Simulation summary

Task: estimate the DFT-PBEsol result for rhombohedral CsSrCaO6I (R3).
Answer: volume of the unit cell (hexagonal axes, Z = 3) 507.5 Å³